Simulation summary

Within r²SCAN, Hf2NiCu3In2 (space group P3m1, No. 156) is found to have a 5s orbital population per In atom (occupied states) of 1.2, a normalized first moment of the occupied In 5s projected density of states about EF of -6.58 eV, a 5p orbital population per In atom (occupied states) of 2.7 and a normalized first moment of the occupied In 5p projected density of states about EF of -3.16 eV. Within DFT-LDA, a neutral Ca interstitial in CaZn (space group Cmcm) (24-atom cell) is found to have an electronic DOS in a window of about ±0.4 eV centered on the Fermi energy of 0.757 states/eV per atom.